DFT results

1. Bi3S6Sb [No. 6]: r²SCAN+rVV10 conventional cell volume (40 atoms) 1034 Å³